* BaCaZnSb2 (space group Cmc21): r²SCAN + spin-orbit coupling (remark: The undoped crystal's own electrons and holes change the coefficient by 10 μV/K or more up to 10¹⁸ per cm³ at 300 K, up to 10¹⁹ at 600 K and up to 10¹⁹ at 900 K, and the second set's often at heavier doping and lower temperature too. Those values, of which some even have their sign reversed, hang on the gap, and on giving electrons and holes the same relaxation time. r2SCAN usually makes a gap too narrow. HSE06 gives these bands a gap of 0.36 eV) undoped thermopower S at 600 K with relaxation time inversely proportional to the DOS -62 μV K⁻¹, undoped thermopower S at 900 K with relaxation time inversely proportional to the DOS -72 μV K⁻¹
* Zr6CuSi2 (space group P-62m, hexagonal): DFT-PBEsol bulk resistivity at room temperature 81 μΩ-cm
* WMo2Te2S4 (space group P3m1): r²SCAN+rVV10 Fermi-level density of states 0.065 per eV per atom
* spinel MgSc2Se4 (space group Fd-3m, cubic), zirconium incorporated on the scandium sublattice: r²SCAN with HSE06 band edges 0–0 transition energy for hole capture starting from charge state 0 1.74 eV, dFC (hole capture, initial charge state 0) 0.23 eV, ⟨ħω⟩ (h⁺ capture, initial q = 0) 30 meV, S (Huang–Rhys, lower bound) for h⁺ capture at q = 0 7.5, classical activation barrier to radiationless hole capture at a centre of charge 0 2.50 eV, emission peak energy for radiative hole capture in charge state 0 1.51 eV
* MgHfO3 (space group R3c, rhombohedral), mobile electrons: r²SCAN + spin-orbit coupling Seebeck coefficient α for a doping density of 1e+18/cm³ at 600 K -826 μV K⁻¹, Seebeck coefficient α for a doping density of 1e+19/cm³ at 600 K -628 μV K⁻¹, Seebeck coefficient α for a doping density of 1e+20/cm³ at 600 K -430 μV K⁻¹, Seebeck coefficient α for a doping density of 1e+21/cm³ at 600 K -233 μV K⁻¹
* La2O2Se(01-11) (P-3m1) with a LaPd3(100) (Pm-3m) overlayer: r²SCAN+rVV10 shortest nearest-neighbour distance across the interface 2.38 Å, interface dipole potential 1.48 eV
* ordered Mg0.5Zn0.5Pt (space group P4/mmm, tetragonal): DFT (r2SCAN) Fermi-level DOS including spin-orbit effects 0.22 per eV per atom, binding energy per atom relative to free atoms (SOC included) 4.11 eV atom⁻¹
* SnS2(0001) (P-3m1) with a BN(0001) (P63/mmc) overlayer: r²SCAN+rVV10 W_sep 0.304 J/m2, shortest nearest-neighbour distance across the interface 3.33 Å, interface dipole potential -0.166 eV